Simulation summary

* Ca1 O6 Pd1 Pt2(001) (Cmmm), outermost layer a half-occupied layer of Pt2O2, subsurface CaPdO4, from the bulk band edges: DFT-HSE06 E_vac − E_CBM 4.5 eV